Computed values

Task: estimate the DFT-r2SCAN result for Mg2Gd2LiNaSi2O8F4 (No. 142).
Answer: volume 11.3 Å³ per atom

Task: estimate the r2SCAN with HSE06 band edges result for a vacancy on the oxygen sublattice (V_O) in GaLaSr2O5 (No. 69) (crystallographic site 8e at (0.25, 0.25, 0), synthesis conditions most favoring the defect) (remark: further charges may be stable).
Answer: formation energy with Fermi level in mid gap 0.09 eV

Task: estimate the SevenNet-0 (machine-learned potential) result for a mercury-for-copper substitution (Hg_Cu) in stannite copper cadmium tin sulfide (No. 121) (1 out of 8).
Answer: substitution energy 0.64 eV

Task: estimate the DFT-r2SCAN result for ZrTa8Ni18 (I4/mmm).
Answer: bulk modulus 224 GPa

Q: What does DFT-r2SCAN give for Na3TbEr2O6 (C2/m)?
A: The mean Bader basin volume (Na) is 8.4 Å³, the mean Bader basin volume (Tb) is 13.9 Å³, the mean Bader basin volume (Er) is 12.7 Å³ and the mean Bader basin volume (O) is 16.4 Å³.

Task: estimate the DFT-r2SCAN result for phospham (PN2H) (No. 19).
Answer: largest longitudinal e 0.17 C/m², largest longitudinal d 1.0 pC/N, largest shear d 5.3 pC/N, size of hydrostatic d 0.0 pC/N, largest longitudinal g 17.4 mV m/N and largest thickness coupling k2 0.4 %

Task: estimate the r2SCAN shifted to the HSE06 gap result for Ti2NaSbO6 (No. 99).
Answer: refractive index at long wavelengths 2.11, electronic permittivity 4.45, refractive index at 589 nm 2.17, birefringence at long wavelengths 0.070, birefringence at 589 nm 0.071 and Abbe number 24

Task: estimate the r2SCAN with HSE06 band edges result for a cadmium-on-rubidium antisite (Cd_Rb) in CdRb2CsH5 (No. 140) (chemical potentials set by the host's decomposition products).
Answer: formation energy with Fermi level in mid gap 1.31 eV